{"compound": "nickel platinum boride Ni2Pt5B4", "space_group": "C2/m", "method": "r²SCAN", "elastic constant (C11) [GPa]": 334, "elastic constant (C12) [GPa]": 152, "elastic constant (C13) [GPa]": 139, "elastic constant (C22) [GPa]": 228, "elastic constant (C23) [GPa]": 116, "elastic constant (C33) [GPa]": 253}
{"compound": "thallium strontium oxide Tl2SrO4", "space_group": "Pnma", "method": "r²SCAN", "elastic constant (C11) [GPa]": 161, "elastic constant (C12) [GPa]": 78.3, "elastic constant (C13) [GPa]": 85.7, "elastic constant (C22) [GPa]": 192, "elastic constant (C23) [GPa]": 93.7, "elastic constant (C33) [GPa]": 193}
{"compound": "Sr4Fe3O10", "space_group": "I4/mmm", "method": "r²SCAN+U", "elastic constant (C11) [GPa]": 251, "elastic constant (C12) [GPa]": 91.9, "elastic constant (C13) [GPa]": 92.1, "elastic constant (C33) [GPa]": 253, "elastic constant (C44) [GPa]": 84.3, "elastic constant (C66) [GPa]": 99.5}
{"compound": "strontium bismuth telluride Sr4BiTe3", "space_group": "Pm-3m", "method": "r²SCAN+rVV10", "elastic constant (C11) [GPa]": 82.3, "elastic constant (C12) [GPa]": 9.7, "elastic constant (C44) [GPa]": 9.3}
{"compound": "barium yttrium sulfide BaY2S4", "space_group": "Pnma", "method": "r²SCAN+rVV10", "elastic constant (C11) [GPa]": 99.0, "elastic constant (C12) [GPa]": 37.6, "elastic constant (C13) [GPa]": 40.4, "elastic constant (C22) [GPa]": 125, "elastic constant (C23) [GPa]": 50.2, "elastic constant (C33) [GPa]": 116}
{"compound": "palladium vanadium sulfide PdV2S6", "space_group": "C2/m", "method": "r²SCAN+rVV10", "elastic constant (C44) [GPa]": 26.8, "elastic constant (C55) [GPa]": 18.7, "elastic constant (C66) [GPa]": 12.7, "elastic constant (C15) [GPa]": 3.4, "elastic constant (C25) [GPa]": 3.5, "elastic constant (C35) [GPa]": 22.2}
{"compound": "CsPb intermetallic", "space_group": "I41/acd", "method": "r²SCAN", "elastic constant (C11) [GPa]": 16.2, "elastic constant (C12) [GPa]": 8.3, "elastic constant (C13) [GPa]": 6.5, "elastic constant (C33) [GPa]": 21.2, "elastic constant (C44) [GPa]": 6.3, "elastic constant (C66) [GPa]": 7.3}
{"compound": "zirconium titanium germanide ZrTiGe", "space_group": "P-62m", "method": "r²SCAN", "elastic constant (C11) [GPa]": 254, "elastic constant (C12) [GPa]": 71.9, "elastic constant (C13) [GPa]": 102, "elastic constant (C33) [GPa]": 189, "elastic constant (C44) [GPa]": 103}
{"compound": "calcium silver phosphide CaAgP", "space_group": "Pnma", "method": "r²SCAN", "elastic constant (C11) [GPa]": 125, "elastic constant (C12) [GPa]": 39.7, "elastic constant (C13) [GPa]": 40.5, "elastic constant (C22) [GPa]": 141, "elastic constant (C23) [GPa]": 52.7, "elastic constant (C33) [GPa]": 127}
{"compound": "Ba3Ag2In intermetallic", "space_group": "P4/mmm", "method": "r²SCAN", "elastic constant (C11) [GPa]": 37.4, "elastic constant (C12) [GPa]": 19.6, "elastic constant (C13) [GPa]": 17.7, "elastic constant (C33) [GPa]": 40.9, "elastic constant (C44) [GPa]": 14.6, "elastic constant (C66) [GPa]": 17.5}
{"compound": "calcium zirconium tungsten oxide Ca2ZrWO6", "space_group": "P21/c", "method": "r²SCAN+U", "elastic constant (C46) [GPa]": 1.9}
{"compound": "TiSn4O10", "space_group": "P-1", "method": "r²SCAN", "elastic constant (C11) [GPa]": 265, "elastic constant (C12) [GPa]": 172, "elastic constant (C13) [GPa]": 163, "elastic constant (C22) [GPa]": 320, "elastic constant (C23) [GPa]": 149, "elastic constant (C33) [GPa]": 390}
{"compound": "manganese zirconium niobium oxide Mn2ZrNbO8", "space_group": "Cmmm", "method": "r²SCAN+U", "elastic constant (C44) [GPa]": 113, "elastic constant (C55) [GPa]": 66.7, "elastic constant (C66) [GPa]": 42.2}
{"compound": "Y2GeSi", "space_group": "Amm2", "method": "r²SCAN", "elastic constant (C11) [GPa]": 174, "elastic constant (C12) [GPa]": 68.5, "elastic constant (C13) [GPa]": 21.8, "elastic constant (C22) [GPa]": 168, "elastic constant (C23) [GPa]": 40.4, "elastic constant (C33) [GPa]": 201}
{"compound": "gallium aluminum vanadium oxide GaAl2VO6", "space_group": "R3", "method": "r²SCAN+U and HSE06", "elastic constant (C15) [GPa]": -1.7}
{"compound": "tantalum nickel phosphide TaNi4P2", "space_group": "P42/mnm", "method": "r²SCAN", "elastic constant (C11) [GPa]": 338, "elastic constant (C12) [GPa]": 167, "elastic constant (C13) [GPa]": 194, "elastic constant (C33) [GPa]": 341, "elastic constant (C44) [GPa]": 108, "elastic constant (C66) [GPa]": 87.1}
{"compound": "arsenic triselenide (As2Se3)", "space_group": "Pnma", "method": "r²SCAN+rVV10", "elastic constant (C44) [GPa]": 21.9, "elastic constant (C55) [GPa]": 14.9, "elastic constant (C66) [GPa]": 2.1}
{"compound": "vanadium gold carbide V2AuC", "space_group": "P63/mmc", "method": "r²SCAN", "elastic constant (C11) [GPa]": 354, "elastic constant (C12) [GPa]": 110, "elastic constant (C13) [GPa]": 139, "elastic constant (C33) [GPa]": 346, "elastic constant (C44) [GPa]": 74.4}
{"compound": "Zr2Te", "space_group": "C2/m", "method": "r²SCAN", "elastic constant (C11) [GPa]": 183, "elastic constant (C12) [GPa]": 61.0, "elastic constant (C13) [GPa]": 67.9, "elastic constant (C22) [GPa]": 134, "elastic constant (C23) [GPa]": 97.4, "elastic constant (C33) [GPa]": 154}
{"compound": "ordered SrIn0.2Ga0.8", "space_group": "P4/mmm", "method": "r²SCAN", "elastic constant (C11) [GPa]": 53.3, "elastic constant (C12) [GPa]": 14.3, "elastic constant (C13) [GPa]": 16.6, "elastic constant (C33) [GPa]": 56.3, "elastic constant (C44) [GPa]": 30.3, "elastic constant (C66) [GPa]": 30.1}
{"compound": "niobium oxide Nb4O5", "space_group": "P42/nmc", "method": "r²SCAN", "elastic constant (C11) [GPa]": 398, "elastic constant (C12) [GPa]": 164, "elastic constant (C13) [GPa]": 172, "elastic constant (C33) [GPa]": 409, "elastic constant (C44) [GPa]": 134, "elastic constant (C66) [GPa]": 135}
{"compound": "ordered Hf0.5Zr1.5Cu", "space_group": "P4mm", "method": "r²SCAN", "elastic constant (C11) [GPa]": 193, "elastic constant (C12) [GPa]": 67.0, "elastic constant (C13) [GPa]": 93.6, "elastic constant (C33) [GPa]": 159, "elastic constant (C44) [GPa]": 65.8, "elastic constant (C66) [GPa]": 37.5}
{"compound": "zirconium zinc oxide Zr4ZnO2", "space_group": "Cmcm", "method": "r²SCAN", "elastic constant (C44) [GPa]": 82.2, "elastic constant (C55) [GPa]": 95.2, "elastic constant (C66) [GPa]": 105}
{"compound": "neptunium iron silicide NpFe2Si2", "space_group": "I4/mmm", "method": "r²SCAN", "elastic constant (C11) [GPa]": 182, "elastic constant (C12) [GPa]": 75.5, "elastic constant (C13) [GPa]": 73.6, "elastic constant (C33) [GPa]": 160, "elastic constant (C44) [GPa]": 73.0, "elastic constant (C66) [GPa]": 89.1}